Calculated properties

When C13H18N2O5 (space group P21) is calculated with r2SCAN+rVV10, the electron effective mass is 11.00 m₀.
When a (101) slab of HfNi2Si2 (space group I4/mmm, tetragonal) (terminated by Hf over Ni) is calculated with r2SCAN, the vacuum work function is 3.45 eV.
We ran r2SCAN+rVV10 on a self-localized hole in Rb2YScTe4 (space group P2/m, monoclinic) (remark: no self-trapped carrier was found) and found that its self-trapping energy is 0.00 eV.
We ran r2SCAN+U shifted to the HSE06 gap on Ac2AlVO6 (space group C2/m) and found that its refractive index along a* (λ = 589 nm) is 2.05, its refractive index at 589 nm for light polarized along b is 2.11 and its nc(589 nm) is 2.11.
We ran r2SCAN on CsNaHg2F8 (space group P-1) and found that its electron effective mass along a direction 2° from [110] is 4.9 m₀.
We ran r2SCAN on SrMn2As2 (space group I4/mmm, tetragonal) and found that its average QTAIM atomic volume of Sr is 20.2 Å³, its average QTAIM atomic volume of Mn is 13.9 Å³ and its average QTAIM atomic volume of As is 30.6 Å³.
When GeBi2Te4 (space group R-3m) (at 1.5 GPa) is calculated with rVV10, the lowest zone-center optical phonon frequency (negative if imaginary) is 32.55 cm^-1.
When Ta5Ge3 (space group I4/mcm, tetragonal) is calculated with r2SCAN, the shear modulus is 119 GPa, the elastic modulus (E) is 301 GPa, the Poisson's ratio ν is 0.27, the mass per unit volume is 14.1 g/cm³, the bulk modulus −V(∂P/∂V) is 215 GPa and the universal anisotropy index A^U is 0.05.
We ran r2SCAN on RhSbTe (space group P2_13, cubic) (at 600 K) and found that its median free path of the heat carriers is 36 nm, its thermal-conductivity-weighted median phonon group velocity is 2.4 km s⁻¹ and its median heat-carrier lifetime is 14 ps.
When LaRhIrGe2 (space group P4/nmm, tetragonal) is calculated with r2SCAN, the elastic constant C11 is 212 GPa, the elastic constant C12 is 110 GPa, the elastic constant C13 is 126 GPa, the elastic constant C33 is 209 GPa, the elastic constant C44 is 60.5 GPa and the elastic constant C66 is 44.4 GPa.
We ran r2SCAN on ZrTi4N (space group C2/c, monoclinic) and found that its average QTAIM atomic volume of Zr is 24.2 Å³, its average QTAIM atomic volume of Ti is 15.0 Å³ and its average QTAIM atomic volume of N is 11.6 Å³.
We ran r2SCAN on SnGe2 (space group C222_1, orthorhombic) and found that its transverse acoustic velocity vT in polycrystalline form is 2.600 km s⁻¹ and its elastic-constant Debye temperature TD is 294.9 K.